Simulation summary

According to DFT (r2SCAN), hexagonal nickel monoselenide (300 K) has a lattice thermal conductivity (a) of 5.5 W/(m K), a lattice thermal conductivity (b) of 5.5 W/(m K) and a lattice thermal conductivity (c) of 5.4 W/(m K).